Calculated properties

r²SCAN run on chalcopyrite-type zinc silicon phosphide finished: conventional cell volume = 302.4 Å³, number of atoms in the cell = 16, volume per atom = 18.90 Å³
GGA-PBE run on C1 N2 Ta2 V1 (space group No. 156) finished: conventional cell volume = 62.10 Å³, number of formula units Z = 1
r2SCAN+rVV10 run on Br7 K3 Pu1 (space group No. 8) finished: conventional cell volume = 774.6 Å³, number of formula units Z = 2, volume per atom = 35.21 Å³
r²SCAN run on Mg1 Pt6 Sn1 (space group No. 123) finished: conventional cell volume (8 atoms) = 125.7 Å³
r²SCAN run on CsTi3O6 (space group Immm) finished: conventional cell volume = 590.4 Å³, number of atoms in the cell = 40
HSE run on LaLuO3 (space group Pnma) finished: conventional cell volume = 293.4 Å³, number of formula units Z = 4, volume per atom = 14.67 Å³
r²SCAN run on Ba1 La2 N4 Nb1 (space group No. 63) finished: conventional cell volume = 600.0 Å³, number of atoms in the cell = 32
r2SCAN+rVV10 run on bismuth selenide (space group No. 8) finished: conventional cell volume = 305.9 Å³, number of formula units Z = 2, volume per atom = 30.59 Å³
SevenNet-0 (machine-learned potential) run on B1 lanthanum arsenide finished: conventional cell volume = 236.0 Å³, number of atoms in the cell = 8
r²SCAN run on Rh1 Sc5 Zn4 (space group No. 123) finished: conventional cell volume (Z = 1) = 180.9 Å³
PET-OMAD-S+D3(BJ) (machine-learned potential) run on Hf1 Li1 Pb1 Rh1 (space group No. 216) finished: conventional cell volume (16 atoms) = 259.6 Å³
DFT-LDA run on CdGa2S3Se (space group P1) finished: conventional cell volume = 155.2 Å³, number of formula units Z = 1